HSE06 run on monoclinic BiMnO2F [Cc, #9] finished: HSE06 mean altermagnetic band splitting = 0.062 eV